Calculated properties

r2SCAN+rVV10 gives chromium(III) selenide (Pbcn, #60) a unit cell volume (Z = 4) of 385.2 Å³ and a volume per atom of 19.26 Å³.
vdW-DF-C09 gives Cd$_2$AgIn (F$\bar{4}$3m, #216) a unit cell volume of 326.4 Å³ and a number of atoms in the cell of 16.